DFT results

Q: What does DFT (PBEsol) give for ZrTaGaC (P3m1)?
A: The cell volume is 241.7 Å³ and the number of formula units Z is 4.

Q: What does DFT (PBEsol) give for Cd2HgS3 (P3m1)?
A: The volume of the unit cell (Z = 1) is 150.3 Å³ and the volume per atom is 25.05 Å³.

Q: What does DFT (PBEsol) give for Ca2AuBi (Fm-3m)?
A: The conventional cell volume (16 atoms) is 420.6 Å³.

Task: estimate the DFT (LDA) result for Zr2RuAl3 (R-3m).
Answer: unit-cell volume (hexagonal axes) 294.9 Å³, number of atoms in the cell 18 and volume per atom 16.38 Å³